| Crystal | Symmetry | Functional | Remark | Result |
|---|---|---|---|---|
| PtFe6Ge | P4/mmm, #123 | PET-OMat-S (machine-learned potential) | - | Voigt–Reuss–Hill shear modulus 45.09 GPa; E_Hill 122.0 GPa; elastic stiffness c11 185.2 GPa; elastic stiffness c12 119.7 GPa; elastic stiffness c13 128.9 GPa; elastic stiffness c33 138.4 GPa |
| CdTlAsSe | R3m | DFT (PBEsol) | - | Voigt–Reuss–Hill shear modulus 17.47 GPa; E_Hill 46.75 GPa; elastic stiffness c11 77.68 GPa; elastic stiffness c12 37.80 GPa; elastic stiffness c13 30.42 GPa; elastic stiffness c33 80.86 GPa |
| CdLi2SiTe4 | P1, #1 | SevenNet-0 (machine-learned potential) | - | Voigt–Reuss–Hill shear modulus 6.98 GPa; E_Hill 17.95 GPa; ν (Hill average) 0.286; longitudinal wave speed cL in a polycrystal 2.268 km s⁻¹; isotropic aggregate VS 1.241 km s⁻¹; elastic Debye temperature θD 131.9 K |
| Y2PtTe | R-3m | PET-MAD-S 1.6 (machine-learned potential) | - | Voigt–Reuss–Hill shear modulus 25.46 GPa; E_Hill 67.43 GPa; elastic stiffness c11 93.37 GPa; elastic stiffness c12 41.56 GPa; elastic stiffness c13 51.56 GPa; elastic stiffness c33 101.5 GPa |
| SnInTe | R-3m, #166 | SevenNet-l3i5+D3(BJ) (machine-learned potential) | - | Voigt–Reuss–Hill shear modulus 10.06 GPa; E_Hill 26.90 GPa; elastic stiffness c11 47.59 GPa; elastic stiffness c12 22.62 GPa; elastic stiffness c13 14.73 GPa; elastic stiffness c33 48.34 GPa |
| NbOClBr2 | C2, #5 | rVV10 | - | Voigt–Reuss–Hill shear modulus 12.69 GPa; E_Hill 31.71 GPa; ν (Hill average) 0.249 |
| Cu3Ti | P4/mmm, #123 | EAM (force field) | doubtful: it relaxed to a cell whose proportions differ from the given one's by over 8% | Voigt–Reuss–Hill shear modulus 28.14 GPa; E_Hill 74.73 GPa; largest normal-mode wavenumber at the simulation cell's Brillouin-zone center 294.1 cm^-1; ν (Hill average) 0.328 |
| Hg2ZnS3 | Cmc21 | DFT (PBEsol) | - | Voigt–Reuss–Hill shear modulus 20.80 GPa; E_Hill 56.45 GPa; ν (Hill average) 0.357; longitudinal wave speed cL in a polycrystal 3.719 km s⁻¹; isotropic aggregate VS 1.755 km s⁻¹ |
| Ti2Ta2GeSi | P4mm, #99 | SevenNet-0 (machine-learned potential) | - | Voigt–Reuss–Hill shear modulus 44.55 GPa; E_Hill 123.7 GPa; elastic stiffness c11 207.5 GPa; elastic stiffness c12 183.2 GPa; elastic stiffness c13 148.9 GPa; elastic stiffness c33 296.5 GPa |
| NaRb2P | P63/mmc, #194 | DFT-LDA | - | Voigt–Reuss–Hill shear modulus 11.16 GPa; E_Hill 28.03 GPa; elastic stiffness c11 37.45 GPa; elastic stiffness c12 13.69 GPa; elastic stiffness c13 11.39 GPa |
| SnGe8C | R3m, #160 | MACE-MPA-0 (machine-learned potential) | - | Voigt–Reuss–Hill shear modulus 28.32 GPa; E_Hill 73.76 GPa; elastic stiffness c11 103.1 GPa; elastic stiffness c12 42.37 GPa; elastic stiffness c13 38.42 GPa; elastic stiffness c33 114.4 GPa |
| PtRu2W | P4/mmm, #123 | SevenNet-0 (machine-learned potential) | - | Voigt–Reuss–Hill shear modulus 83.41 GPa; E_Hill 230.6 GPa; elastic stiffness c11 419.7 GPa; elastic stiffness c12 274.8 GPa; elastic stiffness c13 300.5 GPa; elastic stiffness c33 353.6 GPa |